DFT results

According to GFN1-xTB (tight binding), SSe₃TiW in C2/m has a density of states within about 0.4 eV of the Fermi level of 0.768 states/eV per atom.
According to DFT (r2SCAN), CdPb₅S₆ in P3̄m1 has a hole mass (harmonic mean over directions) of 0.229 m_e.